First-principles data

With r²SCAN+U, we obtain for monoclinic In3NpF7 [Cm] an energy above hull (E_hull) of 160 meV/atom and a D_calc of 5.07 g/cc.